{"formula": "InBiTe₂", "sg": "R3m, no. 160", "xc": "r²SCAN+rVV10", "one-dimensional r.m.s. amplitude of vibration of bismuth atoms at 298 K [Å]": 0.118, "one-dimensional r.m.s. amplitude of vibration of indium atoms at 298 K [Å]": 0.159, "one-dimensional r.m.s. amplitude of vibration of tellurium atoms at 298 K [Å]": 0.112}
{"formula": "Zn₅PdSr₂", "sg": "Cmcm, no. 63", "xc": "r2SCAN", "partial DOS of Sr 4d states at EF per eV and Sr atom": 0.69, "partial DOS of Pd 4d states at EF per eV and Pd atom": 0.14, "partial DOS of Zn 3d states at EF per eV and Zn atom": 0.006}
{"formula": "InTbS₂", "sg": "C2/m, no. 12", "xc": "PBEsol", "lattice constant a [Å]": 6.796, "lattice parameter b [Å]": 3.925, "unit-cell edge length c [Å]": 7.688, "density ρ [g/cm3]": 5.726, "avg. NN distance rNN [Å]": 2.826, "mean interatomic distance between terbium and its 6 nearest neighbouring atoms [Å]": 2.725}
{"formula": "Sn₂Hf₂Sc₂C", "sg": "I4/mmm, no. 139", "xc": "r2SCAN", "K0 [GPa]": 100}
{"formula": "C₁₅H₁₃Cl₃N₃NdO", "sg": "P-1, no. 2", "xc": "r²SCAN+rVV10", "electron effective mass along a direction 20° from [11−1] [m_0]": 3.0, "electron effective mass along a direction 5° from [1−11] [m_0]": 9.6}
{"formula": "SnPbSe₂", "sg": "R3m, no. 160", "case": "2D sheet, layer count 1", "xc": "r²SCAN+rVV10", "energy of cleavage [J/m^2]": 0.8}
{"formula": "Nb₃TeI₄Cl₃", "sg": "P3m1, no. 156", "xc": "r²SCAN+rVV10", "formation energy relative to the convex hull [meV atom⁻¹]": 2, "cohesive energy [eV atom⁻¹]": 4.01, "density ρ [g/cm3]": 5.25, "energy of formation including the spin-orbit interaction [eV atom⁻¹]": -1.038}
{"formula": "CeKSiS₄", "sg": "P2₁, no. 4", "xc": "r²SCAN+rVV10", "Bader partial charge averaged over K sites [e]": 0.85, "Bader partial charge averaged over Ce sites [e]": 1.92, "Bader partial charge averaged over Si sites [e]": 2.70, "Bader partial charge averaged over S sites [e]": -1.37}